Task: estimate the r2SCAN result for V<sub>2</sub>Cs<sub>5</sub>Se<sub>6</sub> (P1, no. 1) (remark: the magnetic order is undecided).
Answer: magnetic moment 0.00 μB per formula unit